Simulation summary

Q: What does MACE-MPA-0 (machine-learned potential) give for VTaCB (space group P-6m2)?
A: The Voigt–Reuss–Hill shear modulus is 70.72 GPa, the VRH Young's modulus is 192.2 GPa, the elastic tensor component C11 is 278.1 GPa, the elastic tensor component C12 is 237.8 GPa, the elastic tensor component C13 is 101.6 GPa and the elastic tensor component C33 is 639.8 GPa.

Q: What does r2SCAN give for YAg2ScO4 (space group P-3m1)?
A: The one-dimensional rms displacement of Ag atoms at 298 K is 0.128 Å, the one-dimensional rms displacement of Y atoms at 298 K is 0.092 Å, the one-dimensional rms displacement of Sc atoms at 298 K is 0.080 Å and the one-dimensional rms displacement of O atoms at 298 K is 0.087 Å.

Q: What does r2SCAN+rVV10 with HSE06 band edges give for a nitrogen atom occupying a selenium lattice site in MoS₂Se₂W (space group P-6m2) (at the defect's most favorable μ limit)?
A: The midgap formation energy is 1.23 eV.

Q: What does r2SCAN+rVV10 give for fcc Cu(110)/tetragonal CdSnAs₂(110), fit 3 (remark: this method failed a lab check: work of separation)?
A: The work of separation (WoS) is 1.85 J/m².